DFT results

We ran r²SCAN with spin–orbit coupling on KAuTe (space group P6$_3$/mmc, #194) (remark: The undoped crystal's own electrons and holes change the coefficient by 10 μV/K or more up to 10²⁰ per cm³ at 300 K, up to 10²⁰ at 600 K and up to 10²⁰ at 900 K, and the second set's often at heavier doping and lower temperature too. Those values, of which some even have their sign reversed, hang on the overlap, and on giving electrons and holes the same relaxation time. r2SCAN can close a real gap) and found that its intrinsic Seebeck coefficient at 300 K with DOS scattering is -83 uV/K, its intrinsic Seebeck coefficient at 600 K with DOS scattering is -68 uV/K and its intrinsic Seebeck coefficient at 900 K with DOS scattering is -67 uV/K.
When Rb6AlSb3 (space group P21/m) is calculated with r²SCAN with spin–orbit coupling (remark: The undoped crystal's own electrons and holes change the coefficient by 10 μV/K or more up to 10¹⁸ per cm³ at 600 K and up to 10¹⁹ at 900 K, and the second set's often at heavier doping and lower temperature too. Those values, of which some even have their sign reversed, hang on the gap, and on giving electrons and holes the same relaxation time. r2SCAN usually makes a gap too narrow. HSE06 gives these bands a gap of 0.89 eV), the intrinsic Seebeck coefficient at 600 K with DOS scattering is -629 uV/K and the intrinsic Seebeck coefficient at 900 K with DOS scattering is -419 uV/K.
When NbCl$_4$ (space group C2/m, #12) is calculated with r²SCAN with spin–orbit coupling (remark: The undoped crystal's own electrons and holes change the coefficient by 10 μV/K or more up to 10¹⁹ per cm³ at 900 K, and the second set's often at heavier doping and lower temperature too. Those values, of which some even have their sign reversed, hang on the gap, and on giving electrons and holes the same relaxation time. r2SCAN usually makes a gap too narrow. HSE06 gives these bands a gap of 2.02 eV; The holes are so heavy that they may hop rather than move in bands, which the calculation assumes), the intrinsic Seebeck coefficient at 900 K with DOS scattering is -720 uV/K.
We ran r²SCAN with spin–orbit coupling on ThGeSe (space group I4/mmm, #139) (remark: The undoped crystal's own electrons and holes change the coefficient by 10 μV/K or more up to 10²¹ per cm³ at 300 K, up to 10²¹ at 600 K and up to 10²¹ at 900 K, and the second set's often at heavier doping and lower temperature too. Those values hang on the overlap, and on giving electrons and holes the same relaxation time. r2SCAN can close a real gap) and found that its intrinsic Seebeck coefficient at 300 K with DOS scattering is 24 uV/K, its intrinsic Seebeck coefficient at 600 K with DOS scattering is 40 uV/K and its intrinsic Seebeck coefficient at 900 K with DOS scattering is 39 uV/K.
We ran r²SCAN with spin–orbit coupling on ordered ZnTe$_{0.2}$Se$_{0.8}$ (space group R3m, #160) (remark: The undoped crystal's own electrons and holes change the coefficient by 10 μV/K or more up to 10¹⁸ per cm³ at 900 K, and the second set's often at heavier doping and lower temperature too. Those values hang on the gap, and on giving electrons and holes the same relaxation time. r2SCAN usually makes a gap too narrow. HSE06 gives these bands a gap of 1.17 eV) and found that its intrinsic Seebeck coefficient at 600 K with DOS scattering is -584 uV/K and its intrinsic Seebeck coefficient at 900 K with DOS scattering is -404 uV/K.
We ran r²SCAN with spin–orbit coupling on perovskite CaPbO$_3$ (remark: The undoped crystal's own electrons and holes change the coefficient by 10 μV/K or more up to 10¹⁸ per cm³ at 900 K, and the second set's often at heavier doping and lower temperature too. Those values hang on the gap, and on giving electrons and holes the same relaxation time. r2SCAN usually makes a gap too narrow. HSE06 gives these bands a gap of 1.70 eV) and found that its intrinsic Seebeck coefficient at 900 K with DOS scattering is -677 uV/K.
We ran HSE06 with spin–orbit coupling on Ca$_3$HfZr$_2$N$_6$ (space group C2/m, #12) and found that its intrinsic Seebeck coefficient at 900 K with DOS scattering is -263 uV/K.
We ran HSE06 with spin–orbit coupling on ordered InSe$_{0.75}$S$_{0.25}$ (space group P6$_3$mc, #186) and found that its intrinsic Seebeck coefficient at 900 K with DOS scattering is -681 uV/K.
When perovskite BiRhO$_3$ is calculated with HSE06 with spin–orbit coupling, the intrinsic Seebeck coefficient at 900 K with DOS scattering is -534 uV/K.
When AuSbO3 (space group C2/m) is calculated with r²SCAN with spin–orbit coupling (remark: The undoped crystal's own electrons and holes change the coefficient by 10 μV/K or more up to 10²⁰ per cm³ at 300 K, up to 10²⁰ at 600 K and up to 10²¹ at 900 K, and the second set's often at heavier doping and lower temperature too. Those values, of which some even have their sign reversed, hang on the overlap, and on giving electrons and holes the same relaxation time. r2SCAN can close a real gap. HSE06 gives these bands a gap of 0.44 eV), the intrinsic Seebeck coefficient at 300 K with DOS scattering is -74 uV/K, the intrinsic Seebeck coefficient at 600 K with DOS scattering is -104 uV/K and the intrinsic Seebeck coefficient at 900 K with DOS scattering is -102 uV/K.
We ran r²SCAN with spin–orbit coupling on ZnIn$_3$AsSe$_4$ (space group P1, #1) and found that its intrinsic Seebeck coefficient at 600 K with DOS scattering is -992 uV/K and its intrinsic Seebeck coefficient at 900 K with DOS scattering is -657 uV/K.
When ScSb$_3$Te$_6$ (space group R$\bar{3}$m, #166) is calculated with r²SCAN with spin–orbit coupling (remark: The undoped crystal's own electrons and holes change the coefficient by 10 μV/K or more up to 10¹⁸ per cm³ at 600 K and up to 10¹⁹ at 900 K, and the second set's often at heavier doping and lower temperature too. Those values, of which some even have their sign reversed, hang on the gap, and on giving electrons and holes the same relaxation time. r2SCAN usually makes a gap too narrow. HSE06 gives these bands a gap of 0.87 eV), the intrinsic Seebeck coefficient at 300 K with DOS scattering is 182 uV/K, the intrinsic Seebeck coefficient at 600 K with DOS scattering is -82 uV/K and the intrinsic Seebeck coefficient at 900 K with DOS scattering is -110 uV/K.
We ran HSE06 with spin–orbit coupling on AgScCr$_2$O$_8$ (space group I$\bar{4}$m2, #119) and found that its intrinsic Seebeck coefficient at 900 K with DOS scattering is -865 uV/K.
When TlNbOBr$_4$ (space group C2, #5) is calculated with HSE06 with spin–orbit coupling, the intrinsic Seebeck coefficient at 900 K with DOS scattering is 549 uV/K.